Calculations on Ti2Ag5 in I4/mmm with LDA yield a cell volume V of 224.4 Å³, a number of atoms in the cell of 14 and a volume per atom of 16.03 Å³.
Calculations on AuSbTe2 in P3m1 with PBEsol yield a conventional cell volume of 138.3 Å³ and a number of atoms in the cell of 4.
Calculations on SrPt2Sb2 in P4/nmm with r2SCAN yield a unit cell volume (10 atoms) of 234.0 Å³ and a volume per atom of 23.40 Å³.
Calculations on Ga2SbSe in P4/mmm with LDA yield a cell volume of 86.84 Å³ and a number of formula units Z of 1.
With OFR2, we obtain for RuRhZnSn in F-43m a cell volume of 236.0 Å³ and a number of formula units Z of 4.
With r²SCAN+rVV10, we obtain for Rh3TlPbS2 in R-3m a cell volume (hexagonal axes) of 390.0 Å³ and a number of formula units Z of 3.
Calculations on LiNiVO4 in P4322 with HSE06 yield a volume of the unit cell of 274.7 Å³, a number of formula units Z of 4 and a volume per atom of 9.810 Å³.
With PET-OMAD-S (machine-learned potential), we obtain for Pd2AuBi in Fm-3m a unit cell volume of 283.2 Å³ and a number of formula units Z of 4.
With r²SCAN+rVV10, we obtain for KTlBa2I6 in R3 a cell volume (hexagonal axes) of 1518 Å³ and a number of atoms in the cell of 30.
Calculations on VGaF3 in Pm-3m with HSE06 yield a unit-cell volume of 71.25 Å³ and a number of formula units Z of 1.
Calculations on Ba3RuPd4Au4 in P2 with PBEsol yield a unit cell volume (24 atoms) of 494.4 Å³.
Calculations on Y2Zn in I4/mcm with r2SCAN yield a unit cell volume (12 atoms) of 324.9 Å³.
With AM05, we obtain for L11 PtAg in R-3m a cell volume V (hexagonal axes) of 93.12 Å³ and a number of formula units Z of 3.
Calculations on SrIr2Ge2 in I4/mmm with r²SCAN+SOC yield a volume of the conventional unit cell (Z = 2) of 190.3 Å³.
With r2SCAN, we obtain for LaP3N6 in Pa-3 a unit cell volume (Z = 8) of 1024 Å³.
Calculations on TlGeI3 in Pnma with r²SCAN+rVV10 yield a unit cell volume of 717.4 Å³, a number of formula units Z of 4 and a volume per atom of 35.87 Å³.
With PBEsol, we obtain for LaAg5Se4 in C2/m a cell volume (20 atoms) of 465.7 Å³.
Calculations on Fr2LuInI6 in Fm-3m with PET-MAD-S 1.6 (machine-learned potential) yield a cell volume V (40 atoms) of 1985 Å³.
With r2SCAN, we obtain for TaPdCu4 in F-43m a unit cell volume of 307.0 Å³, a number of atoms in the cell of 24 and a volume per atom of 12.79 Å³.
Calculations on AuTaSe in P4/nmm with r²SCAN+rVV10 yield a unit cell volume (6 atoms) of 113.3 Å³.
Calculations on In4Co in Ibam with r2SCAN yield a volume of the conventional unit cell of 447.4 Å³ and a number of formula units Z of 4.
Calculations on Rb2ThAu2Se4 in C2/m with r²SCAN+SOC yield a cell volume V (Z = 2) of 540.9 Å³.
With HSE06, we obtain for Ba2Ag2S3O in Fmmm a unit cell volume of 768.8 Å³ and a number of formula units Z of 4.
Calculations on HfTi2N3 in Immm with PBEsol yield a cell volume (Z = 2) of 121.0 Å³.
With LDA, we obtain for TaWMo2N4 in P-3m1 a unit-cell volume of 79.38 Å³ and a number of formula units Z of 1.
Calculations on Na3SeO4F in I4/mcm with SevenNet-l3i5 (machine-learned potential) yield a volume of the unit cell (Z = 4) of 493.3 Å³ and a volume per atom of 13.70 Å³.
Calculations on Cs24Pr8BiSb15O48 in P3m1 with r2SCAN yield a cell volume V (96 atoms) of 2246 Å³ and a volume per atom of 23.40 Å³.
With r2SCAN, we obtain for SmMnSbO in P4/nmm a volume of the unit cell of 162.6 Å³ and a number of formula units Z of 2.
Calculations on Sr2DyCu2GaO7 in Ima2 with r2SCAN yield a unit-cell volume (52 atoms) of 670.3 Å³.
Calculations on ScRhCoSi2 in I-4m2 with r2SCAN yield a cell volume of 144.7 Å³ and a number of atoms in the cell of 10.
With AM05, we obtain for PbAg2SnS4 in I222 (remark: doubtful: it relaxed to a cell whose proportions differ from the given one's by over 8%) a unit cell volume of 374.4 Å³ and a number of atoms in the cell of 16.
Calculations on LaYMn2O6 in P-3m1 with PBEsol yield a unit cell volume of 130.8 Å³ and a number of formula units Z of 1.